Calculated properties

Fe2Au5Si (Pbam, No. 55) by DFT-r2SCAN (remark: not the ground state) → magnetic moment 0.81 μB per atom
Sr5MnFe4O10 (Cmmm, No. 65) by DFT-HSE06 → largest absolute integrated magnetization in any Mn atomic sphere 3.81 μ_B, largest absolute integrated magnetization in any Fe atomic sphere 3.40 μ_B